Computed values

- NaBCNH3 (space group P-3m1): HSE total spin moment 0.00 μB per formula unit